{"formula": "mercury phosphide (Hg3P2)", "sg": "Pn-3m, #224", "xc": "PBEsol", "volume of the unit cell (Z = 2) [Å³]": 242.8}
{"formula": "lithium iron germanide (LiFe6Ge4)", "sg": "R-3m, #166", "xc": "MACE-MPA-0 (machine-learned potential)", "volume of the unit cell (hexagonal axes) [Å³]": 428.5, "number of atoms in the cell": 33}
{"formula": "niobium gallium oxide (Nb4GaO8)", "sg": "F-43m, #216", "xc": "PBEsol", "volume of the unit cell [Å³]": 610.9, "number of atoms in the cell": 52}
{"formula": "Ca2Pt5Si2", "sg": "P4/mmm", "xc": "r2SCAN", "volume of the unit cell (Z = 1) [Å³]": 153.8}
{"formula": "GeZn6O7", "sg": "C2/m, #12", "xc": "LDA", "volume of the unit cell [Å³]": 273.6, "number of formula units Z": 2}
{"formula": "C15b MgCu4Sn", "xc": "r2SCAN", "volume of the unit cell (24 atoms) [Å³]": 341.5}
{"formula": "SrLaPt2Sb2", "sg": "P-3m1", "xc": "PBEsol", "volume of the unit cell (6 atoms) [Å³]": 153.7}
{"formula": "BeMgSi2As4", "sg": "I-42m, #121", "xc": "r2SCAN", "volume of the unit cell [Å³]": 336.0, "number of atoms in the cell": 16, "volume per atom [Å³]": 21.00}
{"formula": "intermetallic Pt4Cu3", "sg": "I4/mmm, #139", "xc": "PBEsol", "volume of the unit cell (Z = 2) [Å³]": 188.8}
{"formula": "ordered Hf0.5Zr1.5PbAs", "sg": "P3m1, #156", "xc": "r2SCAN+SOC", "volume of the unit cell (8 atoms) [Å³]": 181.4, "volume per atom [Å³]": 22.68}
{"formula": "intermetallic V2MoFe", "sg": "Fm-3m, #225", "xc": "r2SCAN", "volume of the unit cell (16 atoms) [Å³]": 205.7, "volume per atom [Å³]": 12.85}
{"formula": "cubic CdS", "sg": "F-43m, #216", "xc": "CHGNet 0.3.0 (machine-learned potential)", "volume of the unit cell [Å³]": 209.6, "number of atoms in the cell": 8}